Calculated properties

r2SCAN run on TaNiRuPt [Pmmm] finished: CIELAB lightness = 83, CIE 1976 a* coordinate = 0.00, color parameter b* = 0.00, C*ab = 1
r2SCAN run on ErRuSi [Pnma] finished: CIELAB lightness = 74, CIE 1976 a* coordinate = 2, color parameter b* = 2, C*ab = 3
r2SCAN+rVV10 run on AuGa2Se4 [P-42m] finished: CIELAB lightness = 52, CIE 1976 a* coordinate = 0.00, color parameter b* = -7, C*ab = 7
r2SCAN run on GaRh2Se4 [Fd-3m] finished: CIELAB lightness = 70, CIE 1976 a* coordinate = -1, color parameter b* = -5, C*ab = 5